[HSE06] WRu5Al4 (P4/mmm): calculated Eg = 0.0 eV
[r2SCAN+rVV10] Ba4ZnGa (P4/mmm, tetragonal): real part of the dielectric constant at a wavelength of 633 nm = -4.5, imaginary part of the dielectric function at 633 nm = 12
[HSE06 + SOC] Ge0.5Si0.5/Si heterojunction, (001) orientation, at the in-plane lattice constant of Si: band offset CBM(Si) − CBM(Si0.5Ge0.5) = -0.180 eV, band offset VBM(Si0.5Ge0.5) − VBM(Si) = 0.522 eV, calculated band gap Eg of Ge0.5Si0.5 = 0.781 eV, calculated band gap Eg of Si = 1.12 eV; vs experimental value: the interface of Si with Si0.5Ge0.5: conduction band offset = 185 meV (Si0.5Ge0.5's edge is the higher, film, 298 K, strain-symmetrized superlattice, I-V transport), valence band offset = 360 meV, or 0.36 eV (Si0.5Ge0.5's edge is the higher, film, strained, on unstrained Si (y = 0), error 60 meV, in situ x-ray photoemission)
[r2SCAN] NiGe(001)/Ge(001) interface with Bi substituted for Ge, 1.03×10¹⁴ cm⁻² (remark: the Fermi level reaches a band edge; an idealized interface; this method failed its lab check): n-type SBH = 0.37 eV, p-type Schottky barrier height = -0.02 eV
[r2SCAN] RbHS2O7 (P21/c): shortest H–O bond length = 1.02 Å, shortest S–O bond length = 1.43 Å, shortest Rb–O bond length = 2.86 Å
[PBEsol] Li2PdAl (F-43m, cubic), constrained to the Li2AgAl lattice: calculated Eg = 0.0 eV
[r2SCAN] CuNiSeS (R3m, rhombohedral): ΔEf = -0.3 eV atom⁻¹
[r2SCAN] SrGa2As2 (P63/mmc, hexagonal): B0 = 58 GPa
[HSE06] Rb3AuO (rubidium auride oxide) (Pnma, orthorhombic): calculated Eg = 1.7 eV
[r2SCAN] Ti2Mn4Ga3C3 (C2/c, monoclinic): titanium 3d density of states at the Fermi energy per eV per titanium atom = 0.69, manganese 3d density of states at the Fermi energy per eV per manganese atom = 0.67, gallium 4s density of states at the Fermi energy per eV per gallium atom = 0.032, gallium 4p density of states at the Fermi energy per eV per gallium atom = 0.15, carbon 2p density of states at the Fermi energy per eV per carbon atom = 0.15
[r2SCAN with HSE06 band edges] marcasite iron ditelluride, F_Te center, optimal growth conditions for forming the defect (remark: further charges may be stable): charge-state +1 formation energy (EF at the VB maximum) = 2.80 eV, charge-state 0 formation energy (EF at the VB maximum) = 2.57 eV, charge-state -1 formation energy (EF at the VB maximum) = 3.15 eV, charge-state -2 formation energy (EF at the VB maximum) = 3.72 eV
[r2SCAN] Mg6SiO8 (Fm-3m, cubic): avg. on-site spring constant k of Mg = 201 N/m, avg. on-site spring constant k of Si = 467 N/m, avg. on-site spring constant k of O = 243 N/m
[r2SCAN] YInWO6 (P42nm, tetragonal): largest linear electro-optic coefficient = 4.97 pm/V, maximum electro-optic figure of merit n³r = 54.3 pm/V, max. EO figure of merit n³r/εr (εr parallel to the field) = 2.52 pm/V
[r2SCAN] GeSi2As4 (I-42m), at 600 K: lattice thermal conductivity along the a axis within a single 100 nm grain = 4.8 W/m-K, grain-interior phonon thermal conductivity parallel to b at 100 nm grain size = 4.8 W/m-K, lattice thermal conductivity along the c axis within a single 100 nm grain = 3.9 W/m-K
[r2SCAN+rVV10] (C4H6O6)(C4H4N2) (P1, triclinic): nitrogen 2p occupation number per atom = 3.6, centroid of the occupied N 2p PDOS (E_VBM = 0) = -4.51 eV
[r2SCAN] LaPt2Ga2 (P4/nmm): density of states within about 0.4 eV of the Fermi energy = 0.625 states/eV per atom
[r2SCAN] La3AgGeS7 (P63) (remark: signs depend on the cell's orientation): e14 coefficient = -0.10 C/m², e15 coefficient = -0.21 C/m², e31 coefficient = -0.37 C/m², e33 coefficient = 0.57 C/m²
[r2SCAN+DMFT at 600 K with a fixed double counting] MnCo6Al5 (Cmmm, orthorhombic): magnetic-ion contribution to the states at the poorer edge of the DMFT gap (0 if there is no gap or a wide band sets it) = 0.00 %
[r2SCAN+rVV10] Se41Sb30S29 glass (remark: a learned potential made the glass; this method failed its lab check; its conductivities tend to be low): Allen-Feldman thermal conductivity at 600 K = 0.159 W/m-K
[HSE06] Ag2Al2GeO6 (C2/m): calculated Eg = 3.0 eV
[HSE06+D3(BJ)] C26H12Br4GaS14 (P21/m, monoclinic), (001) plane strained biaxially by +1.6%: density of states within about 0.4 eV of the Fermi energy = 0.048 states/eV per atom
[r2SCAN+U] LaMnO3 (lanthanum manganite) (P63/mmc, hexagonal): magnetic moment = 0.0 Bohr magnetons per atom
[PBEsol] TaV3C (103) surface (Pnma, orthorhombic): specific surface energy = 3.2 J m-2
[r2SCAN] CrPd5As (101) surface (P4/mmm, tetragonal), Pd termination above Pd and Pd: E_vac − EF = 4.5 eV